Computed values

HSE06 gives rhombohedral YIn₃Ir₄O₁₄ (R3̄m) (remark: doubtful) an energy of mixing from Y2Ir2O7 and In2Ir2O7 in the Fd-3m structure of -44.16 meV/atom.